r²SCAN predicts that Ca2Ga7Ni (P-4m2, tetragonal) has an energy above hull of 59 meV/atom, a cohesive energy of 3.30 eV/atom, a states at Fermi level of 0.32 per eV per atom, an unenhanced Sommerfeld coefficient of 7.6 mJ/(mol K²) and a density of 5.58 g/cm³.
r2SCAN+rVV10 predicts that Ti2AsSe2 (R-3m) has an energy above hull of 29 meV/atom, a cohesive energy of 4.85 eV/atom, a states at Fermi level of 0.50 per eV per atom, an unenhanced Sommerfeld coefficient of 5.85 mJ/(mol K²) and a density of 5.43 g/cm³.
r²SCAN predicts that Sc4NCl5 (C2/m) has an energy above hull of 25 meV/atom, a cohesive energy of 4.86 eV/atom, a states at Fermi level of 0.14 per eV per atom, an unenhanced Sommerfeld coefficient of 3.3 mJ/(mol K²) and a density of 3.20 g/cm³.
r²SCAN predicts that Ag2Ga8Pd (C2/m, monoclinic) has an energy above hull of 74 meV/atom, a cohesive energy of 3.02 eV/atom, a states at Fermi level of 0.33 per eV per atom, an unenhanced Sommerfeld coefficient of 8.5 mJ/(mol K²) and a density of 7.46 g/cm³.
r²SCAN gives Sc3TiZr (Amm2, orthorhombic) an energy above hull of 78 meV/atom, a cohesive energy of 4.42 eV/atom, a states at Fermi level of 0.87 per eV per atom, an unenhanced Sommerfeld coefficient of 10.25 mJ/(mol K²) and a density of 3.97 g/cm³.
r2SCAN+rVV10 gives Hf2SbTe2 (P21/m) an energy above hull of 43 meV/atom, a cohesive energy of 5.04 eV/atom, a states at Fermi level of 0.49 per eV per atom, an unenhanced Sommerfeld coefficient of 5.75 mJ/(mol K²), a density of 8.73 g/cm³ and a formation energy with spin-orbit coupling of -0.806 eV/atom.
r²SCAN gives CuGe2La (Cmcm, orthorhombic) an energy above hull of 0.0 meV/atom, a cohesive energy of 4.57 eV/atom, a states at Fermi level of 0.27 per eV per atom, an unenhanced Sommerfeld coefficient of 2.56 mJ/(mol K²) and a density of 7.17 g/cm³.
r²SCAN predicts that InY2Zn5 (Cmcm, orthorhombic) has an energy above hull of 23 meV/atom, a cohesive energy of 2.68 eV/atom, a states at Fermi level of 0.49 per eV per atom, an unenhanced Sommerfeld coefficient of 9.20 mJ/(mol K²) and a density of 6.59 g/cm³.
r²SCAN predicts that BCoCr (Pnma, orthorhombic) has an energy above hull of 60 meV/atom, a cohesive energy of 5.02 eV/atom, a states at Fermi level of 0.48 per eV per atom, an unenhanced Sommerfeld coefficient of 3.36 mJ/(mol K²) and a density of 7.32 g/cm³.
r²SCAN gives Al3MnV12 (Pmmm, orthorhombic) an energy above hull of 77 meV/atom, a cohesive energy of 4.54 eV/atom, a states at Fermi level of 0.82 per eV per atom, an unenhanced Sommerfeld coefficient of 30.9 mJ/(mol K²) and a density of 5.75 g/cm³.
r²SCAN predicts that CoCrP2 (Pmn2_1, orthorhombic) has an energy above hull of 47 meV/atom, a cohesive energy of 4.24 eV/atom, a states at Fermi level of 0.35 per eV per atom, an unenhanced Sommerfeld coefficient of 3.32 mJ/(mol K²) and a density of 5.81 g/cm³.
r²SCAN predicts that B2CaNi2 (C2/c, monoclinic) has an energy above hull of 0.0 meV/atom, a cohesive energy of 5.17 eV/atom, a states at Fermi level of 0.21 per eV per atom, an unenhanced Sommerfeld coefficient of 2.45 mJ/(mol K²) and a density of 4.91 g/cm³.
r²SCAN gives AgMgZr (P4/nmm, tetragonal) an energy above hull of 4 meV/atom, a cohesive energy of 3.56 eV/atom, a states at Fermi level of 0.32 per eV per atom, an unenhanced Sommerfeld coefficient of 2.28 mJ/(mol K²) and a density of 6.06 g/cm³.
r2SCAN+rVV10 gives K2PuTe4Th (P2/m, monoclinic) an energy above hull of 13 meV/atom, a cohesive energy of 4.19 eV/atom, a states at Fermi level of 0.53 per eV per atom, an unenhanced Sommerfeld coefficient of 9.92 mJ/(mol K²), a density of 6.02 g/cm³ and a formation energy with spin-orbit coupling of -1.424 eV/atom.
r²SCAN predicts that GaLa2Rh3Si4 (P-4m2, tetragonal) has an energy above hull of 60 meV/atom, a cohesive energy of 5.51 eV/atom, a states at Fermi level of 0.51 per eV per atom, an unenhanced Sommerfeld coefficient of 12.1 mJ/(mol K²) and a density of 7.13 g/cm³.
r²SCAN predicts that CoHf3Zr (Cmmm, orthorhombic) has an energy above hull of 80 meV/atom, a cohesive energy of 5.99 eV/atom, a states at Fermi level of 1.01 per eV per atom, an unenhanced Sommerfeld coefficient of 11.90 mJ/(mol K²), a density of 11.34 g/cm³ and a formation energy with spin-orbit coupling of -0.102 eV/atom.
r²SCAN predicts that NPtZr3 (Cmcm, orthorhombic) has an energy above hull of 0.0 meV/atom, a cohesive energy of 6.87 eV/atom, a states at Fermi level of 0.48 per eV per atom, an unenhanced Sommerfeld coefficient of 5.65 mJ/(mol K²), a density of 9.36 g/cm³ and a formation energy with spin-orbit coupling of -1.358 eV/atom.
In the lab, Ni3Se4 (C2/m) shows a density of 6.96 g/cm³ (wilkmanite, X-ray density). r²SCAN predicts that wilkmanite (Ni3Se4) (C2/m, monoclinic) has an energy above hull of 40 meV/atom, a cohesive energy of 3.77 eV/atom, a states at Fermi level of 0.42 per eV per atom, an unenhanced Sommerfeld coefficient of 6.86 mJ/(mol K²) and a density of 6.87 g/cm³.
r²SCAN gives BaMgPt2Sn (I-4m2) an energy above hull of 95 meV/atom, a cohesive energy of 4.52 eV/atom, a states at Fermi level of 0.50 per eV per atom, an unenhanced Sommerfeld coefficient of 5.85 mJ/(mol K²), a density of 9.52 g/cm³ and a formation energy with spin-orbit coupling of -0.815 eV/atom.
r2SCAN+rVV10 predicts that BaSrBi (F-43m) has an energy above hull of 118 meV/atom, a cohesive energy of 3.14 eV/atom, a states at Fermi level of 0.55 per eV per atom, an unenhanced Sommerfeld coefficient of 3.87 mJ/(mol K²), a density of 5.35 g/cm³ and a formation energy with spin-orbit coupling of -0.885 eV/atom.
r²SCAN gives Sc3Cu4Ge2Si2 (Immm) an energy above hull of 31 meV/atom, a cohesive energy of 4.69 eV/atom, a states at Fermi level of 0.21 per eV per atom, an unenhanced Sommerfeld coefficient of 5.4 mJ/(mol K²) and a density of 5.79 g/cm³.
r²SCAN gives IrZn5 (Cmmm, orthorhombic) an energy above hull of 67 meV/atom, a cohesive energy of 2.58 eV/atom, a states at Fermi level of 0.28 per eV per atom, an unenhanced Sommerfeld coefficient of 4.02 mJ/(mol K²), a density of 10.45 g/cm³ and a formation energy with spin-orbit coupling of -0.157 eV/atom.
r²SCAN gives Hf2NbSi2 (P4/mbm, tetragonal) an energy above hull of 0.0 meV/atom, a cohesive energy of 6.56 eV/atom, a states at Fermi level of 0.34 per eV per atom, an unenhanced Sommerfeld coefficient of 3.95 mJ/(mol K²), a density of 9.75 g/cm³ and a formation energy with spin-orbit coupling of -0.865 eV/atom.
r²SCAN gives GaGePt2Y (P4/nmm, tetragonal) an energy above hull of 16 meV/atom, a cohesive energy of 5.45 eV/atom, a states at Fermi level of 0.50 per eV per atom, an unenhanced Sommerfeld coefficient of 5.90 mJ/(mol K²), a density of 11.28 g/cm³ and a formation energy with spin-orbit coupling of -0.992 eV/atom.
r²SCAN predicts that LaNiPdSn2 (P4/nmm, tetragonal) has an energy above hull of 0.0 meV/atom, a cohesive energy of 4.57 eV/atom, a states at Fermi level of 0.56 per eV per atom, an unenhanced Sommerfeld coefficient of 6.55 mJ/(mol K²), a density of 8.43 g/cm³ and a formation energy with spin-orbit coupling of -0.733 eV/atom.
r²SCAN gives Ti3Pd2Zn3 (Immm) an energy above hull of 46 meV/atom, a cohesive energy of 3.75 eV/atom, a states at Fermi level of 0.43 per eV per atom, an unenhanced Sommerfeld coefficient of 8.16 mJ/(mol K²) and a density of 7.66 g/cm³.
r²SCAN predicts that B4CoGd (Pbam, orthorhombic) has an energy above hull of 19 meV/atom, a cohesive energy of 6.14 eV/atom, a states at Fermi level of 0.05 per eV per atom, an unenhanced Sommerfeld coefficient of 0.78 mJ/(mol K²) and a density of 7.42 g/cm³.
r²SCAN predicts that HfRh2Y (P4/mmm, tetragonal) has an energy above hull of 72 meV/atom, a cohesive energy of 6.18 eV/atom, a states at Fermi level of 0.64 per eV per atom, an unenhanced Sommerfeld coefficient of 6.00 mJ/(mol K²), a density of 10.65 g/cm³ and a formation energy with spin-orbit coupling of -0.840 eV/atom.
r²SCAN gives Au3Pd8 (C2/m, monoclinic) an energy above hull of 2 meV/atom, a cohesive energy of 3.97 eV/atom, a states at Fermi level of 1.19 per eV per atom, an unenhanced Sommerfeld coefficient of 30.8 mJ/(mol K²), a density of 13.93 g/cm³ and a formation energy with spin-orbit coupling of -0.067 eV/atom.
r²SCAN gives CaIn7Ni5 (Imm2, orthorhombic) an energy above hull of 109 meV/atom, a cohesive energy of 3.44 eV/atom, a states at Fermi level of 0.59 per eV per atom, an unenhanced Sommerfeld coefficient of 18.1 mJ/(mol K²) and a density of 8.25 g/cm³.
r²SCAN gives GeMgPt (Pnma, orthorhombic) an energy above hull of 0.0 meV/atom, a cohesive energy of 4.40 eV/atom, a states at Fermi level of 0.29 per eV per atom, an unenhanced Sommerfeld coefficient of 2.04 mJ/(mol K²), a density of 9.51 g/cm³ and a formation energy with spin-orbit coupling of -0.628 eV/atom.
r²SCAN gives Al12RhY4 (Im-3m, cubic) an energy above hull of 21 meV/atom, a cohesive energy of 4.41 eV/atom, a states at Fermi level of 0.27 per eV per atom, an unenhanced Sommerfeld coefficient of 10.9 mJ/(mol K²) and a density of 4.08 g/cm³.